First-principles data

According to PBEsol, trigonal indium aluminum nitride (In2AlN3) (space group P3m1) has a unit cell volume (12 atoms) of 165.3 Å³ and a volume per atom of 13.77 Å³.
At the GFN1-xTB (tight binding) level, orthorhombic indium gallium phosphide (InGaP2) (space group Pmn2_1) shows a cell volume V of 192.1 Å³, a number of formula units Z of 2 and a volume per atom of 24.02 Å³.
According to r²SCAN, LiAcPd2Ge (space group I-4m2) has a volume of the conventional unit cell of 201.1 Å³ and a number of formula units Z of 2.
According to vdW-DF2, tetragonal gold mercury indium telluride (AuHg2InTe4) (space group I-42m) has a unit cell volume (16 atoms) of 633.4 Å³.
According to PBEsol, cubic SrZrO3 (space group Pm-3m) has a conventional cell volume (Z = 1) of 70.63 Å³ and a volume per atom of 14.13 Å³.
At the r²SCAN level, monoclinic Tl2Ga2S3Te (space group Pm) shows a unit-cell volume of 207.3 Å³ and a number of formula units Z of 1.
At the WC level, Ti2PtPdGa2 (space group P-6m2) shows a volume of the conventional unit cell (Z = 1) of 89.93 Å³.
At the r²SCAN level, tetragonal BaCdSiS4 (space group I-4) shows a volume of the unit cell (14 atoms) of 365.3 Å³.